Simulation summary

| compound | symmetry | method | resistivity times mean free path along worst axis [×10⁻¹⁶ Ω m²] |
|---|---|---|---|
| Y2Mg3Ga2 | C2/m | DFT-r2SCAN | 26.4 |
| PdCu4Au5 | P4/mmm | DFT-r2SCAN | 12.4 |
| LaIrAl | Pnma | DFT-r2SCAN | 25.4 |
| LaPd2Cu | Pnma | DFT-r2SCAN | 35.4 |